When orthorhombic Bi1 O6 Pb2 Sc1 [Amm2] is calculated with SevenNet-0+D3(BJ) (machine-learned potential), the volume of the unit cell (20 atoms) is 298.5 Å³.
When FrK3Br4 [Cmmm] is calculated with PET-MAD-S 1.6 (machine-learned potential), the volume of the conventional unit cell (16 atoms) is 649.0 Å³ and the volume per atom is 40.56 Å³.
When orthorhombic Cu3 Hf1 S2 Se2 [Cmm2] is calculated with PET-MAD-S 1.6 (machine-learned potential), the cell volume V (16 atoms) is 352.2 Å³.
When baddeleyite-type TiO2 [P21/c] is calculated with r2SCANh, the conventional cell volume is 115.0 Å³, the number of formula units Z is 4 and the volume per atom is 9.586 Å³.
We ran r2SCAN on ScRh4Ge6 [I-42m] and found that its unit cell volume (Z = 2) is 376.2 Å³ and its volume per atom is 17.10 Å³.
We ran PBE on monoclinic Ba3 Mg1 Si2 [P21/m] and found that its conventional cell volume (Z = 2) is 396.7 Å³.
We ran PBE on orthorhombic Al1 Cu1 La5 Rh1 [Amm2] and found that its cell volume (Z = 2) is 448.2 Å³ and its volume per atom is 28.01 Å³.
We ran PBEsol on CsTcF6 [R-3m] (remark: doubtful: two programs disagree under PBEsol) and found that its cell volume V (hexagonal axes, Z = 3) is 435.3 Å³.
We ran r2SCAN on orthorhombic Cu2 Hg1 Pb1 S2 Se2 [Fmm2] and found that its unit-cell volume is 762.4 Å³ and its number of atoms in the cell is 32.
We ran LDA on L12 ZrAl3 [Pm-3m] and found that its unit cell volume is 65.88 Å³ and its number of atoms in the cell is 4.
We ran PBEsol on Ge3Hf3N8 [R3] and found that its cell volume (hexagonal axes) is 559.4 Å³ and its number of atoms in the cell is 42.
We ran r2SCAN+rVV10 on AgGaGe2As4 [I-4] and found that its cell volume V is 372.0 Å³ and its number of formula units Z is 2.
We ran r2SCANh on B11 ZrAg [P4/nmm] and found that its volume of the conventional unit cell (Z = 2) is 79.92 Å³.
We ran PBEsol on hexagonal Al1 C2 Nb1 Ti2 [P63/mmc] and found that its conventional cell volume is 153.4 Å³ and its number of formula units Z is 2.
We ran r2SCAN on monoclinic Cu2 K2 S4 Th1 [C2/m] and found that its unit cell volume (18 atoms) is 416.9 Å³.
When monoclinic C1 I4 Y3 [P21/m] is calculated with r2SCAN+rVV10, the unit cell volume (Z = 2) is 490.1 Å³ and the volume per atom is 30.63 Å³.